Calculated properties

Task: estimate the HSE06 result for the (100) surface of orthorhombic KCdF3 (Pnma) (ending in 2 F over K, from the bulk band edges).
Answer: surface ionization potential (IP) 8.69 eV

Task: estimate the r²SCAN result for InAlN2 (Pna21).
Answer: ΔE(VB1–VB2) 0.00 eV